First-principles data

vdW-DF2 predicts that Ca2HgI4 (R-3m) has a cell volume V (hexagonal axes) of 949.2 Å³ and a number of atoms in the cell of 21.